Calculated properties

When hexagonal Sn2MnZr3Hf3 (P-62m) is calculated with rev-vdW-DF2, the density of states within about 0.4 eV of the Fermi level is 1.021 states/eV per atom.

We ran r2SCAN meta-GGA on V_S^× in trigonal Tm2O2S (P-3m1) (S-rich) and found that its unrelaxed formation energy is 5.17 eV and its change of net moment without 4f moments is 0.0 μB.

When cubic IrCaLiH6 (F-43m) is calculated with DFT-LDA (remark: without LO-TO splitting), the highest zone-center phonon frequency is 2068 cm-1.

When tetragonal PtCaSi3 (I4mm) is calculated with r2SCAN meta-GGA, the states at the Fermi level per eV per atom of its element (Ca 3d) is 0.14, the states at the Fermi level per eV per atom of its element (Pt 5d) is 0.17 and the states at the Fermi level per eV per atom of its element (Si 3p) is 0.26.

We ran r2SCAN meta-GGA on rhombohedral CuLaO3 (R-3c) and found that its net magnetic moment is 0.00 μB/atom.

We ran r2SCAN meta-GGA on triclinic Ca3C3Se (P1) and found that its mean Bader basin volume (Ca) is 13.8 Å³, its mean Bader basin volume (C) is 16.8 Å³ and its mean Bader basin volume (Se) is 35.4 Å³.

We ran r2SCAN+rVV10 on monoclinic C6H12N2O6P2Zn2 (P2_1/c) and found that its energy above hull is 124 meV/atom, its cohesive energy is 4.48 eV/atom and its density is 2.48 g/cm³.

When Ca3RhIn (Fmmm) is calculated with r2SCAN meta-GGA, the reflectance (450 nm) is 49 %, the reflectance (550 nm) is 58 %, the reflectance (633 nm) is 62 % and the reflectance (650 nm) is 62 %.

When Pnma PdSi (011) on top of Fm-3m BaO (100) is calculated with r2SCAN+rVV10 (remark: this method failed a lab check: work of separation), the work of separation is 1.27 J/m².

When trigonal HoSrNaBr6 (P-31c) is calculated with r2SCAN+rVV10, the electrons per atom (filled shells, Ho 5d) is 1.7, the electrons per atom (filled shells, Br 4p) is 5.6 and the band centre from the valence band top (filled shells, Br 4p) is -1.29 eV.

We ran r2SCAN meta-GGA on the (203) face of tetragonal RuMn2V3 (P4/mmm) and found that its work function is 3.99 eV.

We ran r2SCAN+rVV10 on rhombohedral Ga4HgAs4Se (R3m) (at 600 K) and found that its cubic forces at classical thermal displacements percent of harmonic is 25, its four phonon percent of heat carrying phonons scattering is 30 and its tunnelling percent of conductivity is 12.